Calculated properties

At the HSE06, of the electrons alone, at long wavelengths level, Ra2SrF6 (P-3m1, trigonal) shows a n_max − n_min of 0.001 and an index of refraction (n) of 1.482.

At the HSE06, of the electrons alone, at long wavelengths level, CaCN2 (R-3m, rhombohedral) shows a n_max − n_min of 0.454 and an index of refraction (n) of 1.756.

According to HSE06, of the electrons alone, at long wavelengths, Rb2Sn2O3 (R-3m, rhombohedral) has a n_max − n_min of 0.123 and an index of refraction (n) of 2.040.

According to r2SCAN, of the electrons alone, at long wavelengths, Na2BiCuBr6 (R3) has a n_max − n_min of 0.126 and an index of refraction (n) of 1.979.

According to r2SCAN, of the electrons alone, at long wavelengths, Tl3SbS3 (R3m, rhombohedral) has a n_max − n_min of 0.529 and an index of refraction (n) of 3.222.